DFT results

With r2SCAN+rVV10 with HSE06 band edges, we obtain for P42/mnm FeGa3(001) on Fm-3m MgO(100) a valence offset (film less substrate) of 3.11 eV and a conduction offset (film less substrate) of -2.67 eV.
Calculations on P2/c InTaO4(110) on Fddd Sc2S3(001) with r2SCAN+rVV10 with HSE06 band edges yield a valence offset (film less substrate) of -2.18 eV and a conduction offset (film less substrate) of 1.25 eV.
Calculations on Cmcm InBr(110) on Pnma La2TiO5(100), fit 2 with r2SCAN+rVV10 with HSE06 band edges yield a valence offset (film less substrate) of 3.13 eV and a conduction offset (film less substrate) of -0.655 eV.
Calculations on the Na2Se(111) (Fm-3m)/BaTiO3(100) (P4mm) heterojunction, fit 2 with r2SCAN+rVV10 with HSE06 band edges yield a valence offset (film less substrate) of 1.90 eV and a conduction offset (film less substrate) of 1.56 eV.
Calculations on the NdAlO3(0001) (R-3c)/MgF2(101) (P42/mnm) heterojunction with r2SCAN+rVV10 with HSE06 band edges (remark: 4f levels left out) yield a valence offset (film less substrate) of 2.65 eV and a conduction offset (film less substrate) of -1.31 eV.
Calculations on the CsCl(110) (Pm-3m)/MgAl2O4(110) (Fd-3m) heterojunction with r2SCAN+rVV10 with HSE06 band edges yield a valence offset (film less substrate) of -0.0306 eV and a conduction offset (film less substrate) of -0.712 eV.
Calculations on the RbErO2(10-11) (R-3m)/CdGeAs2(110) (I-42d) heterojunction with r2SCAN+rVV10 with HSE06 band edges (remark: 4f levels left out) yield a valence offset (film less substrate) of -3.01 eV and a conduction offset (film less substrate) of 1.63 eV.
With r2SCAN+rVV10 with HSE06 band edges, we obtain for the Cu2HgSiSe4(010) (Pmn21)/BaZnOS(001) (Cmcm) heterojunction a valence offset (film less substrate) of -0.05 eV and a conduction offset (film less substrate) of -2.39 eV.